Simulation summary

Within r2SCAN+rVV10, R-3m YOF(0001) on Im-3m Ta(100) (remark: this method missed its lab check) is found to have a clamped-ion relative permittivity of the film in the thickness direction of 3.11.